compound  space group  method  result
Hf4TiZr3  Pmm2  r²SCAN  bare intraband plasma frequency ħω_p 2.88 eV; minimum Drude plasma frequency over polarization directions 2.68 eV; ħω of the lowest plasmon 7.99 eV; plasmonic FOM (−Re ε/Im ε) at 633 nm 0.03; percentage of solar radiation absorbed by an opaque slab 40 %; luminous transmittance of a 10 nm thick film 17 %
Cu2Ag3Au3  Immm  r²SCAN  bare intraband plasma frequency ħω_p 8.02 eV; minimum Drude plasma frequency over polarization directions 7.73 eV; plasmonic FOM (−Re ε/Im ε) at 633 nm 3.4; percentage of solar radiation absorbed by an opaque slab 18 %; luminous transmittance of a 10 nm thick film 51 %; spectral width of the hyperbolic regime 0.00 eV
BaCu6Ge2  P4/mmm  r²SCAN  bare intraband plasma frequency ħω_p 5.15 eV; minimum Drude plasma frequency over polarization directions 3.34 eV; ħω of the lowest plasmon 12.44 eV; plasmonic FOM (−Re ε/Im ε) at 633 nm 0.62; percentage of solar radiation absorbed by an opaque slab 34 %; luminous transmittance of a 10 nm thick film 34 %
Pd2Pt5Zr  I4/mmm  r²SCAN  bare intraband plasma frequency ħω_p 4.01 eV; minimum Drude plasma frequency over polarization directions 2.95 eV; plasmonic FOM (−Re ε/Im ε) at 633 nm 0.45; percentage of solar radiation absorbed by an opaque slab 33 %; luminous transmittance of a 10 nm thick film 18 %; spectral width of the hyperbolic regime 0.00 eV
AlPd5Sc4  P4/mmm  r²SCAN  bare intraband plasma frequency ħω_p 5.39 eV; minimum Drude plasma frequency over polarization directions 3.84 eV; ħω of the lowest plasmon 11.37 eV; plasmonic FOM (−Re ε/Im ε) at 633 nm 0.69; percentage of solar radiation absorbed by an opaque slab 37 %; luminous transmittance of a 10 nm thick film 50 %
C2NiSc  P4/nmm  r²SCAN  bare intraband plasma frequency ħω_p 3.94 eV; ħω of the lowest plasmon 14.05 eV; plasmonic FOM (−Re ε/Im ε) at 633 nm 0.05; percentage of solar radiation absorbed by an opaque slab 51 %; luminous transmittance of a 10 nm thick film 30 %; spectral width of the hyperbolic regime 0.00 eV
GeNi2Zr2  C2/c  r²SCAN  bare intraband plasma frequency ħω_p 2.85 eV; minimum Drude plasma frequency over polarization directions 2.49 eV; ħω of the lowest plasmon 16.63 eV; plasmonic FOM (−Re ε/Im ε) at 633 nm 0.14; percentage of solar radiation absorbed by an opaque slab 42 %; luminous transmittance of a 10 nm thick film 28 %
C3Hf8N4  C2/m  r²SCAN  bare intraband plasma frequency ħω_p 3.91 eV; minimum Drude plasma frequency over polarization directions 3.64 eV; plasmonic FOM (−Re ε/Im ε) at 633 nm 0.25; percentage of solar radiation absorbed by an opaque slab 43 %; luminous transmittance of a 10 nm thick film 34 %; interband ε2 averaged over 800–2500 nm 35
CaIrRh  Imma  r²SCAN  bare intraband plasma frequency ħω_p 4.24 eV; minimum Drude plasma frequency over polarization directions 3.92 eV; ħω of the lowest plasmon 9.84 eV; plasmonic FOM (−Re ε/Im ε) at 633 nm 0.64; percentage of solar radiation absorbed by an opaque slab 31 %; luminous transmittance of a 10 nm thick film 17 %
Sr6Bi2NS  Fm-3m  r2SCAN+rVV10  bare intraband plasma frequency ħω_p 2.75 eV; ħω of the lowest plasmon 5.36 eV; percentage of solar radiation absorbed by an opaque slab 68 %; luminous transmittance of a 10 nm thick film 63 %; interband ε2 averaged over 800–2500 nm 4.8
Ag5In2Sn2  P-1  r²SCAN  bare intraband plasma frequency ħω_p 5.66 eV; minimum Drude plasma frequency over polarization directions 4.72 eV; ħω of the lowest plasmon 10.00 eV; plasmonic FOM (−Re ε/Im ε) at 633 nm 0.93; percentage of solar radiation absorbed by an opaque slab 21 %; luminous transmittance of a 10 nm thick film 16 %
ZrPdCuGa  F-43m  r²SCAN  bare intraband plasma frequency ħω_p 3.87 eV; ħω of the lowest plasmon 14.19 eV; interband absorption onset energy 0.43 eV; percentage of solar radiation absorbed by an opaque slab 49 %; luminous transmittance of a 10 nm thick film 32 %; interband ε2 averaged over 800–2500 nm 26